Computed values

| Compound | Symmetry | Functional | Volume of the unit cell [Å³] | Number of formula units Z |
|---|---|---|---|---|
| Ba6O8Sn | Fm-3m, No. 225 | rigid-ion Morse (force field) | 1254 | 4 |